PtNi5 (P4/mmm, tetragonal); WC; total magnetic moment per atom 0.58 Bohr magnetons per atom
CaLaPrZn (I4/mmm, tetragonal); PBEsol+SOC; total magnetic moment per atom 0.68 Bohr magnetons per atom
NaTlTcCl6 (P-31c); r2SCAN+rVV10; total magnetic moment per atom 0.00 Bohr magnetons per atom
La5AgBi3 (P63/mcm, hexagonal); r2SCAN+rVV10; total magnetic moment per atom 0.18 Bohr magnetons per atom